{"formula": "h-tungsten trioxide", "sg": "No. 191", "xc": "r²SCAN + SOC", "remark": "The undoped crystal's own electrons and holes change the coefficient by 10 μV/K or more up to 10¹⁸ per cm³ at 600 K and up to 10¹⁹ at 900 K, and the second set's often at heavier doping and lower temperature too. Those values, of which some even have their sign reversed, hang on the gap, and on giving electrons and holes the same relaxation time. r2SCAN usually makes a gap too narrow. HSE06 gives these bands a gap of 1.68 eV", "undoped conductivity over relaxation time (600 K) [×10¹⁸ per Ω m s]": 0.0030, "undoped conductivity over relaxation time (900 K) [×10¹⁸ per Ω m s]": 0.11}
{"formula": "Ba2Sr5Bi3P2", "sg": "I4/mmm", "xc": "r²SCAN+rVV10", "volume [Å³ per atom]": 40}
{"formula": "B2F2O3Sn", "sg": "No. 157", "xc": "r2SCAN meta-GGA", "mean Bader charge (Sn) [e]": 1.58, "mean Bader charge (B) [e]": 2.46, "mean Bader charge (O) [e]": -1.58, "mean Bader charge (F) [e]": -0.87}
{"formula": "C4H4N8", "sg": "No. 14", "xc": "rVV10", "mean electron mass [electron masses]": 1.67}
{"formula": "KCdScCl6", "sg": "P-31c", "xc": "r²SCAN+rVV10", "mean Bader basin volume (K) [Å³]": 21.6, "mean Bader basin volume (Cd) [Å³]": 15.8, "mean Bader basin volume (Sc) [Å³]": 9.6, "mean Bader basin volume (Cl) [Å³]": 33.5}
{"formula": "Os (0001)/WO3 (001) interface", "xc": "r²SCAN+rVV10", "remark": "this method failed a lab check: a work of adhesion's change between two substrates", "work of separation [J/m²]": 0.890, "work of adhesion (at most twice the metal's surface energy) [J/m²]": 0.893, "contact angle [degrees]": 139}
{"formula": "Ca-Ag-Ga compound CaAg2Ga5", "sg": "No. 71", "xc": "r2SCAN meta-GGA", "volume [Å³ per atom]": 19}
{"formula": "As2CNb4", "sg": "No. 55", "xc": "r2SCAN meta-GGA", "resistivity times mean free path along worst axis [×10⁻¹⁶ Ω m²]": 23.4}
{"formula": "La2Ir3CuGa4", "sg": "P-4m2", "case": "+2% biaxial strain in the (110) plane", "xc": "HSE06 hybrid DFT", "density of states within about 0.2 eV of the Fermi level [states/eV per atom]": 0.559, "energy relative to the unstrained cell [meV/atom]": 3.776, "mean in-plane stress, positive in tension [GPa]": 1.432}
{"formula": "amorphous silicon boron oxynitride (B/(Si+B) = 0.45, N/(N+O) = 0.55)", "xc": "r²SCAN+rVV10", "remark": "a learned potential made the glass", "density [g/cm³]": 2.384, "Young's modulus [GPa]": 123.793, "mean coordination of the cations": 3.510, "mean bond length [Å]": 1.595, "formation energy [eV/atom]": -1.713}
{"formula": "CrNiN2", "sg": "I-42d", "case": "neutral Cr vacancy, 32-atom cell", "xc": "HSE03", "remark": "doubtful", "net spin moment of the cell [μB]": 6, "largest spin moment on one atom [μB]": 1.891}
{"formula": "TlFe3F9", "sg": "Amm2", "xc": "r²SCAN+U shifted to the HSE06 gap", "refractive index at 589 nm (along a)": 1.69, "refractive index at 589 nm (along b)": 1.79, "refractive index at 589 nm (along c)": 1.71}
{"formula": "Rb4AuBr3", "sg": "Cmmm", "case": "neutral Rb vacancy (next to 1 Au and 5 Br), 32-atom cell", "xc": "r2SCAN meta-GGA", "mean outward shift of the defect site's first shell of neighbours [Å]": 0.145, "largest shift of a host atom [Å]": 0.211}
{"formula": "ScRhPt2", "sg": "P4/mmm", "case": "+1% uniaxial strain along [100]", "xc": "r2SCAN meta-GGA", "volume [Å³ per atom]": 15}
{"formula": "Ta (110)/YOF (0001) interface", "xc": "r²SCAN+rVV10", "spacing [Å]": 2.32}
{"formula": "SrCaTi2Ge2O10", "sg": "P21", "xc": "r2SCAN meta-GGA", "vibrational free energy (50 K) [meV/atom]": 70, "vibrational free energy (100 K) [meV/atom]": 69, "vibrational free energy (200 K) [meV/atom]": 60, "vibrational free energy (298 K) [meV/atom]": 44, "vibrational free energy (600 K) [meV/atom]": -39, "vibrational free energy (1000 K) [meV/atom]": -204}